Simulation summary

Formula & Space group & Functional & T$_{c}$ (μ* = 0.10, no 4f moments) [K] & T$_{c}$ (μ* = 0.16, no 4f moments) [K] \\
\hline
orthorhombic AlPdEr & Pnma & DFT-r2SCAN & 0.12 & 0.00 \\